HSE06 + spin-orbit coupling gives holes in Zn2AlAsO6 (C2/c) a highest power factor over relaxation time (300 K) of 28 ×10¹⁰ W/(m K² s), a highest power factor over relaxation time (600 K) of 34 ×10¹⁰ W/(m K² s) and a highest power factor over relaxation time (900 K) of 35 ×10¹⁰ W/(m K² s).